Simulation summary

r2SCAN meta-GGA predicts that Ca2Al2O5 (space group Ima2) has a spontaneous electric polarisation (Ps) of 37.4 μC/cm2, an upper limit of the energy barrier to polarisation reversal of 96.5 meV atom⁻¹, an upper bound to the double-well depth of the polar distortion of 96.5 meV atom⁻¹, an intrinsic coercive field Ec (upper bound) of 58.3 MV/cm and a nonpolar reference energy per atom above the polar state of 96.5 meV atom⁻¹. LDA (VWN) gives LaYAgZn (space group F-43m) a N(E) within ~0.2 eV of EF of 1.121 states/eV per atom and a mean Fermi velocity ⟨vF⟩ of 2.912 10⁵ m/s. r2SCAN with HSE06 band edges gives the S self-interstitial in Cd4ZnS5 (space group R3m) (at the allowed chemical potentials that minimize its formation energy) a defect formation energy at mid-gap of 1.04 eV. r2SCAN+D3(BJ) gives BaRh2F12 (space group P-1) a net magnetic moment μ of 0.27 Bohr magnetons per atom. r2SCAN+rVV10 predicts that nissonite (Cu2Mg2(PO4)2(OH)2·5H2O) has a bulk modulus B0 of 74 GPa. r2SCAN+rVV10 predicts that bilayer AcAgP2Se6 (remark: this method failed a lab check: work of separation) has an interfacial work of separation of 0.270 J/m^2. r2SCAN+U predicts that Rb2CoO3 (space group Cmce) has a √⟨u_a²⟩ of O at 298 K of 0.124 angstrom, a root mean square displacement (RMSD) of O along the crystallographic b axis at 298 K of 0.135 angstrom and an rms displacement of O along c at 298 K of 0.120 angstrom. r2SCAN with HSE06 band edges predicts that Zn-site Li in pirquitasite (silver zinc tin sulfide) (space group I-4) (at the allowed chemical potentials that minimize its formation energy) has a defect formation energy at mid-gap of 0.16 eV. r2SCAN meta-GGA predicts that the Ti3Pt4Bi2Sb2(001) surface (space group I-42m) (terminated by a half layer of TiBi2 over 2 Pt) has an outward relaxation of surface Ti atoms relative to the slab center of -0.23 angstrom and an outward relaxation of surface Bi atoms relative to the slab center of 0.03 angstrom. DFT (PBEsol) predicts that SrCd2TeO6 (space group R-3) has a calculated lowest direct bandgap of 1.651 eV. r2SCAN meta-GGA gives Hf6Rh5Pd (space group Immm) a ρλ product along the least favorable axis of 17.3 ×10⁻¹⁶ Ω m². DFT (PBEsol) gives Cd4Se2STe (space group Pm) a volume per atom of 28.6 Å3/atom.